Simulation summary

| Crystal | Space group | Functional | Result |
|---|---|---|---|
| Sn$_{4}$Ag$_{2}$Pd | R$\bar{3}$m | r2SCAN+rVV10 | unit cell volume (hexagonal axes) 479.2 Å³; number of atoms in the cell 21; volume per atom 22.82 Å³ |
| Pd$_{3}$CdTe$_{4}$ | C2/m | r2SCAN+rVV10 | unit cell volume (Z = 2) 366.4 Å³ |
| SnNi$_{6}$TeSe | I4mm | GGA-PBEsol | unit cell volume 253.4 Å³; number of formula units Z 2 |
| vacancy-ordered double perovskite ZrRb$_{2}$Cl$_{6}$ | - | SevenNet-0 (machine-learned potential) | unit cell volume 1139 Å³; number of formula units Z 4 |
| GaIn$_{2}$PAs$_{2}$ | Pm | PET-OMat-S (machine-learned potential) | unit cell volume 318.9 Å³; number of formula units Z 2 |
| AlB2-type HoB$_{2}$ | - | GGA-PBE | unit cell volume (Z = 1) 35.56 Å³; volume per atom 11.85 Å³ |
| wurtzite BAs | P6$_{3}$mc | MACE-MPA-0 (machine-learned potential) | unit cell volume 56.24 Å³; number of formula units Z 2; volume per atom 14.06 Å³ |
| Zr$_{2}$WHfSi$_{4}$ | Pmm2 | GGA-PBEsol | unit cell volume (Z = 1) 134.4 Å³; volume per atom 16.79 Å³ |